## Sc4SnC2Sb (space group P-6m2)
r2SCAN meta-GGA results
calculated band gap with spin-orbit coupling: 0.00 eV

## FrNaPo (space group P4/nmm)
r2SCAN+rVV10 results
field gradient Vzz (Po): 3.71 ×10²¹ V/m²
field gradient's asymmetry (Po): 0.00